Simulation summary

Fe2 Mn1 Ni3 in P2/m, #10 by DFT (PBEsol) -> unit cell volume (6 atoms) 64.60 Å³
Ga3 Ni2 in P-4c2, #116 by r2SCAN meta-GGA -> unit cell volume 276.6 Å³, number of formula units Z 4
In1 Pd1 Ti1 Zn1 in F-43m, #216 by HSE06 hybrid DFT -> unit cell volume (16 atoms) 263.2 Å³
Ba3LaAu4 in Im-3m by r2SCAN meta-GGA -> unit cell volume 479.8 Å³, number of atoms in the cell 16
Si2Se3S in C2 by r2SCAN meta-GGA -> unit cell volume 305.0 Å³, number of formula units Z 2
B4 Ni1 O7 in Cmcm, #63 by r2SCAN+U -> unit cell volume (Z = 4) 357.6 Å³, volume per atom 7.450 Å³
Ge6 S3 Se2 Sn1 Te2 in Imm2, #44 by PET-OMat-S (machine-learned potential) -> unit cell volume (Z = 2) 699.1 Å³
N1 Ni1 Si1 Sr1 in P4/nmm, #129 by r2SCAN meta-GGA -> unit cell volume (8 atoms) 123.8 Å³
Al2PSb in R3m by DFT (PBEsol) -> unit cell volume (hexagonal axes) 294.5 Å³, number of atoms in the cell 12, volume per atom 24.54 Å³
Ni1 Pd1 Sn4 in P4/mmm, #123 by DFT (PBEsol) -> unit cell volume (6 atoms) 126.1 Å³
I6 Li1 Rb2 Rh1 in Fm-3m, #225 by r2SCAN meta-GGA -> unit cell volume (Z = 4) 1480 Å³, volume per atom 36.99 Å³
Ir1 Na1 S2 in P-3m1, #164 by MACE-MPA-0+D3(BJ) (machine-learned potential) -> unit cell volume (Z = 1) 70.32 Å³, volume per atom 17.58 Å³